r²SCAN+rVV10 gives BiSb3Te3S3 (Cm, No. 8) a work function difference ΔΦ between the two faces of a free-standing layer of 0.43 eV.